Crystal, Space group, Functional, Remark, Result
trigonal Hf5 O12 Rb2 Tl2, "P3̄, trigonal", r2SCAN+rVV10, -, volume 15.8 Å³ per atom
Y2Rh3IrSi4, P-4m2, r²SCAN, -, unscreened plasma energy of free electrons 4.27 eV; least unscreened plasma energy over polarisations 2.85 eV; lowest plasmon 19.02 eV; sunlight absorbed by an opaque piece 43 %; daylight through a 10 nm film 31 %; width of hyperbolic range 0.00 eV
beta-germanium(IV) nitride, -, AM05, -, computed smallest direct gap 2.353 eV
Zr2NiSi2, C2/m, r²SCAN, -, elastic constant (C46) 12.4 GPa
La27Pt17Ge, P1, r²SCAN, the magnetic order is undecided, net magnetic moment 0.02 μB per atom
TiVMn, Amm2, r²SCAN, -, magnetisation 0.18 T; spin polarisation at Fermi level 44 %
rhombohedral Fe9 V2 Zr1, "R3̄m, rhombohedral", r²SCAN, -, quadrupole coupling size (V) 1.38 MHz; highest NQR line (V) 0.296 MHz
triclinic Ba1 Cl8 Pu2, "P1̄, triclinic", r2SCAN+rVV10, -, effective density of valence states at 300 K 1.3e+21 per cm³; distance to the next valence band of its spin 0.03 eV; distance to the valence top of the other spin 1.88 eV